Simulation summary

## U3PtCs2O12 (R-3m)
DFT (r2SCAN) results
distance to the next valence band: 0.20 eV

## PbSrI4 (P2/m)
r2SCAN shifted to the HSE06 gap + spin-orbit coupling results
refractive index at long wavelengths: 2.21
electronic permittivity: 4.87
refractive index at 589 nm: 2.38
birefringence at long wavelengths: 0.067
birefringence at 589 nm: 0.105
Abbe number: 8.0